* a-Ta₂O₅-Y₂O₃-SiO₂ (molar ratio 49.6:18.5:31.9): r²SCAN+rVV10 (remark: a learned potential made the glass) amorphous limit of thermal conductivity (Cahill–Pohl) at 300 K 0.75 W/(m·K), high-T Cahill-Watson-Pohl minimum thermal conductivity 0.80 W/(m·K), longitudinal sound velocity vl 4.05 km s⁻¹, transverse elastic wave velocity 2.23 km s⁻¹
* amorphous Hf40Ta35La25 oxide: r²SCAN+rVV10 (remark: a learned potential made the glass) amorphous limit of thermal conductivity (Cahill–Pohl) at 300 K 0.80 W/(m·K), high-T Cahill-Watson-Pohl minimum thermal conductivity 0.87 W/(m·K), longitudinal sound velocity vl 4.36 km s⁻¹, transverse elastic wave velocity 2.24 km s⁻¹
* a-As₄₆Se₃₃Ge₂₁: r²SCAN+rVV10 (remark: a learned potential made the glass; its conductivities tend to be high) amorphous limit of thermal conductivity (Cahill–Pohl) at 300 K 0.33 W/(m·K), high-T Cahill-Watson-Pohl minimum thermal conductivity 0.34 W/(m·K), longitudinal sound velocity vl 2.62 km s⁻¹, transverse elastic wave velocity 1.46 km s⁻¹
* amorphous TiO₂-doped TeO₂ (10 mol% TiO₂): r²SCAN+rVV10 (remark: a learned potential made the glass) amorphous limit of thermal conductivity (Cahill–Pohl) at 300 K 0.57 W/(m·K), high-T Cahill-Watson-Pohl minimum thermal conductivity 0.60 W/(m·K), longitudinal sound velocity vl 3.16 km s⁻¹, transverse elastic wave velocity 1.80 km s⁻¹
* a-ZnO-MgO-In₂O₃-Ga₂O₃ (molar ratio 53.9:33.7:6.7:5.6): r²SCAN+rVV10 (remark: a learned potential made the glass) amorphous limit of thermal conductivity (Cahill–Pohl) at 300 K 1.0 W/(m·K), high-T Cahill-Watson-Pohl minimum thermal conductivity 1.2 W/(m·K), longitudinal sound velocity vl 5.63 km s⁻¹, transverse elastic wave velocity 2.82 km s⁻¹
* a-La₂O₃-PbO (molar ratio 33.3:66.7): r²SCAN+rVV10 (remark: a learned potential made the glass; the cells have voids) amorphous limit of thermal conductivity (Cahill–Pohl) at 300 K 0.44 W/(m·K), high-T Cahill-Watson-Pohl minimum thermal conductivity 0.45 W/(m·K), longitudinal sound velocity vl 2.93 km s⁻¹, transverse elastic wave velocity 1.54 km s⁻¹
* a-ZnO-GeO₂-WO₃ (molar ratio 56:30:14): r²SCAN+rVV10 (remark: a learned potential made the glass) amorphous limit of thermal conductivity (Cahill–Pohl) at 300 K 0.81 W/(m·K), high-T Cahill-Watson-Pohl minimum thermal conductivity 0.88 W/(m·K), longitudinal sound velocity vl 4.19 km s⁻¹, transverse elastic wave velocity 2.26 km s⁻¹
* a-HfO₂-Nb₂O₅-Ta₂O₅ (molar ratio 66.7:24.7:8.7): r²SCAN+rVV10 (remark: a learned potential made the glass) amorphous limit of thermal conductivity (Cahill–Pohl) at 300 K 0.81 W/(m·K), high-T Cahill-Watson-Pohl minimum thermal conductivity 0.88 W/(m·K), longitudinal sound velocity vl 4.35 km s⁻¹, transverse elastic wave velocity 2.37 km s⁻¹
* a-HfO₂-WO₃ (molar ratio 78:22): r²SCAN+rVV10 (remark: a learned potential made the glass) amorphous limit of thermal conductivity (Cahill–Pohl) at 300 K 0.79 W/(m·K), high-T Cahill-Watson-Pohl minimum thermal conductivity 0.85 W/(m·K), longitudinal sound velocity vl 4.19 km s⁻¹, transverse elastic wave velocity 2.22 km s⁻¹
* a-Se₃₉Te₂₇Si₂₂Sb₁₂: r²SCAN+rVV10 (remark: a learned potential made the glass; its conductivities tend to be high) amorphous limit of thermal conductivity (Cahill–Pohl) at 300 K 0.24 W/(m·K), high-T Cahill-Watson-Pohl minimum thermal conductivity 0.24 W/(m·K), longitudinal sound velocity vl 2.16 km s⁻¹, transverse elastic wave velocity 1.15 km s⁻¹
* a-In₂O₃-Ga₂O₃ (34 mol% Ga₂O₃, balance In₂O₃): r²SCAN+rVV10 (remark: a learned potential made the glass) amorphous limit of thermal conductivity (Cahill–Pohl) at 300 K 0.93 W/(m·K), high-T Cahill-Watson-Pohl minimum thermal conductivity 1.0 W/(m·K), longitudinal sound velocity vl 5.10 km s⁻¹, transverse elastic wave velocity 2.60 km s⁻¹
* amorphous As39Ge24Se37: r²SCAN+rVV10 (remark: a learned potential made the glass; its conductivities tend to be high) amorphous limit of thermal conductivity (Cahill–Pohl) at 300 K 0.33 W/(m·K), high-T Cahill-Watson-Pohl minimum thermal conductivity 0.34 W/(m·K), longitudinal sound velocity vl 2.62 km s⁻¹, transverse elastic wave velocity 1.45 km s⁻¹
* a-La₂O₃-Al₂O₃-HfO₂ (molar ratio 26.5:25:48.5): r²SCAN+rVV10 (remark: a learned potential made the glass) amorphous limit of thermal conductivity (Cahill–Pohl) at 300 K 0.89 W/(m·K), high-T Cahill-Watson-Pohl minimum thermal conductivity 0.99 W/(m·K), longitudinal sound velocity vl 4.93 km s⁻¹, transverse elastic wave velocity 2.58 km s⁻¹
* a-Se₉₁P₉: r²SCAN+rVV10 (remark: a learned potential made the glass; its conductivities tend to be high) amorphous limit of thermal conductivity (Cahill–Pohl) at 300 K 0.24 W/(m·K), high-T Cahill-Watson-Pohl minimum thermal conductivity 0.25 W/(m·K), longitudinal sound velocity vl 2.06 km s⁻¹, transverse elastic wave velocity 1.12 km s⁻¹
* a-Si₀.₂₂C₀.₆₄H₀.₁₄ (mass density 2.324 g cm⁻³): r²SCAN+rVV10 (remark: a learned potential made the glass) amorphous limit of thermal conductivity (Cahill–Pohl) at 300 K 1.6 W/(m·K), high-T Cahill-Watson-Pohl minimum thermal conductivity 2.5 W/(m·K), longitudinal sound velocity vl 9.78 km s⁻¹, transverse elastic wave velocity 5.56 km s⁻¹
* amorphous Si70Ba20Y10 oxynitride with 16% N: r²SCAN+rVV10 (remark: a learned potential made the glass) amorphous limit of thermal conductivity (Cahill–Pohl) at 300 K 0.92 W/(m·K), high-T Cahill-Watson-Pohl minimum thermal conductivity 1.0 W/(m·K), longitudinal sound velocity vl 5.23 km s⁻¹, transverse elastic wave velocity 2.94 km s⁻¹
* a-Bi₂O₃-La₂O₃-HfO₂ (molar ratio 45:21.7:33.3): r²SCAN+rVV10 (remark: a learned potential made the glass) amorphous limit of thermal conductivity (Cahill–Pohl) at 300 K 0.53 W/(m·K), high-T Cahill-Watson-Pohl minimum thermal conductivity 0.55 W/(m·K), longitudinal sound velocity vl 3.16 km s⁻¹, transverse elastic wave velocity 1.70 km s⁻¹
* a-Al₂O₃-SiO₂-P₂O₅ (molar ratio 35.3:52.9:11.8): r²SCAN+rVV10 (remark: a learned potential made the glass) amorphous limit of thermal conductivity (Cahill–Pohl) at 300 K 1.1 W/(m·K), high-T Cahill-Watson-Pohl minimum thermal conductivity 1.3 W/(m·K), longitudinal sound velocity vl 6.11 km s⁻¹, transverse elastic wave velocity 3.55 km s⁻¹
* amorphous Zn55Si30Ga15 oxide: r²SCAN+rVV10 (remark: a learned potential made the glass) amorphous limit of thermal conductivity (Cahill–Pohl) at 300 K 0.97 W/(m·K), high-T Cahill-Watson-Pohl minimum thermal conductivity 1.1 W/(m·K), longitudinal sound velocity vl 5.18 km s⁻¹, transverse elastic wave velocity 2.71 km s⁻¹
* a-HfO₂-Nb₂O₅-La₂O₃-SiO₂ (molar ratio 57.1:23.8:12.2:6.8): r²SCAN+rVV10 (remark: a learned potential made the glass) amorphous limit of thermal conductivity (Cahill–Pohl) at 300 K 0.83 W/(m·K), high-T Cahill-Watson-Pohl minimum thermal conductivity 0.91 W/(m·K), longitudinal sound velocity vl 4.61 km s⁻¹, transverse elastic wave velocity 2.38 km s⁻¹
* amorphous Ti80Nb20 oxide: r²SCAN+rVV10 (remark: a learned potential made the glass) amorphous limit of thermal conductivity (Cahill–Pohl) at 300 K 1.1 W/(m·K), high-T Cahill-Watson-Pohl minimum thermal conductivity 1.3 W/(m·K), longitudinal sound velocity vl 5.96 km s⁻¹, transverse elastic wave velocity 3.23 km s⁻¹
* a-ZrO₂-Y₂O₃ (molar ratio 75:25): r²SCAN+rVV10 (remark: a learned potential made the glass) amorphous limit of thermal conductivity (Cahill–Pohl) at 300 K 1.0 W/(m·K), high-T Cahill-Watson-Pohl minimum thermal conductivity 1.2 W/(m·K), longitudinal sound velocity vl 5.78 km s⁻¹, transverse elastic wave velocity 3.01 km s⁻¹
* a-SnO₂-Al₂O₃-ZnO (molar ratio 61.4:13.6:25): r²SCAN+rVV10 (remark: a learned potential made the glass) amorphous limit of thermal conductivity (Cahill–Pohl) at 300 K 1.1 W/(m·K), high-T Cahill-Watson-Pohl minimum thermal conductivity 1.2 W/(m·K), longitudinal sound velocity vl 5.64 km s⁻¹, transverse elastic wave velocity 2.91 km s⁻¹
* a-HfO₂-SiO₂-Y₂O₃ (molar ratio 62.8:30.9:6.4): r²SCAN+rVV10 (remark: a learned potential made the glass) amorphous limit of thermal conductivity (Cahill–Pohl) at 300 K 0.91 W/(m·K), high-T Cahill-Watson-Pohl minimum thermal conductivity 1.0 W/(m·K), longitudinal sound velocity vl 4.71 km s⁻¹, transverse elastic wave velocity 2.58 km s⁻¹
* a-ZrO₂-Bi₂O₃-TiO₂ (molar ratio 58.8:17.6:23.5): r²SCAN+rVV10 (remark: a learned potential made the glass) amorphous limit of thermal conductivity (Cahill–Pohl) at 300 K 0.82 W/(m·K), high-T Cahill-Watson-Pohl minimum thermal conductivity 0.89 W/(m·K), longitudinal sound velocity vl 4.55 km s⁻¹, transverse elastic wave velocity 2.39 km s⁻¹
* a-B₂O₃-Al₂O₃-SiO₂ (molar ratio 39.2:27.5:33.3): r²SCAN+rVV10 (remark: a learned potential made the glass) amorphous limit of thermal conductivity (Cahill–Pohl) at 300 K 1.1 W/(m·K), high-T Cahill-Watson-Pohl minimum thermal conductivity 1.2 W/(m·K), longitudinal sound velocity vl 5.60 km s⁻¹, transverse elastic wave velocity 3.27 km s⁻¹
* a-S₄₃Te₄₃As₇Ge₇: r²SCAN+rVV10 (remark: a learned potential made the glass; its conductivities tend to be high) amorphous limit of thermal conductivity (Cahill–Pohl) at 300 K 0.27 W/(m·K), high-T Cahill-Watson-Pohl minimum thermal conductivity 0.27 W/(m·K), longitudinal sound velocity vl 2.32 km s⁻¹, transverse elastic wave velocity 1.25 km s⁻¹
* a-Hf₀.₅₅Sc₀.₂₅Al₀.₂O₀.₇₁N₀.₇₁: r²SCAN+rVV10 (remark: a learned potential made the glass) amorphous limit of thermal conductivity (Cahill–Pohl) at 300 K 0.98 W/(m·K), high-T Cahill-Watson-Pohl minimum thermal conductivity 1.1 W/(m·K), longitudinal sound velocity vl 5.36 km s⁻¹, transverse elastic wave velocity 2.78 km s⁻¹
* a-B₄₂C₆Si₅₂ (mass density 2.485 g cm⁻³): r²SCAN+rVV10 (remark: a learned potential made the glass) amorphous limit of thermal conductivity (Cahill–Pohl) at 300 K 1.4 W/(m·K), high-T Cahill-Watson-Pohl minimum thermal conductivity 1.9 W/(m·K), longitudinal sound velocity vl 9.05 km s⁻¹, transverse elastic wave velocity 5.23 km s⁻¹
* a-Te₇₁Ge₁₃Sb₉Se₇: r²SCAN+rVV10 (remark: a learned potential made the glass; its conductivities tend to be high) amorphous limit of thermal conductivity (Cahill–Pohl) at 300 K 0.23 W/(m·K), high-T Cahill-Watson-Pohl minimum thermal conductivity 0.23 W/(m·K), longitudinal sound velocity vl 2.15 km s⁻¹, transverse elastic wave velocity 1.16 km s⁻¹
* a-SiO₂-Al₂O₃ (molar ratio 81.7:18.3): r²SCAN+rVV10 (remark: a learned potential made the glass; the cells have voids) amorphous limit of thermal conductivity (Cahill–Pohl) at 300 K 1.1 W/(m·K), high-T Cahill-Watson-Pohl minimum thermal conductivity 1.2 W/(m·K), longitudinal sound velocity vl 5.97 km s⁻¹, transverse elastic wave velocity 3.56 km s⁻¹
* amorphous Hf40La25Ta23Sr12 oxide: r²SCAN+rVV10 (remark: a learned potential made the glass) amorphous limit of thermal conductivity (Cahill–Pohl) at 300 K 0.78 W/(m·K), high-T Cahill-Watson-Pohl minimum thermal conductivity 0.84 W/(m·K), longitudinal sound velocity vl 4.40 km s⁻¹, transverse elastic wave velocity 2.24 km s⁻¹